First-principles data

GaIn₄Y₅ [P4/mmm, No. 123] / r2SCAN meta-GGA / g(E_F) 0.45 per eV per atom
GaAgFe [P4/nmm, No. 129] / r2SCAN meta-GGA / g(E_F) 0.28 per eV per atom